Computed values

Task: estimate the DFT-r2SCAN result for BaZnO2 (Cmcm).
Answer: conduction-band density of states effective mass 0.44 m₀, smallest principal value of the conduction-band effective mass tensor 0.41 m₀, heaviest principal electron mass 0.48 m₀, interband spacing to the next-higher band at the electron band edge 2.06 eV, DOS effective mass md* for holes 5.06 m₀ and effective hole mass mh* along the direction of smallest mass 0.58 m₀

Task: estimate the rev-vdW-DF2 result for GaLiK2As2 (Ibam).
Answer: calculated density 3.38 g/cm3 and energy relative to the most stable decomposition products 13 meV per atom